First-principles data

r²SCAN predicts that Li4BaAg2 [P4_2/mnm, #136] has a N(E_F) of 0.56 per eV per atom.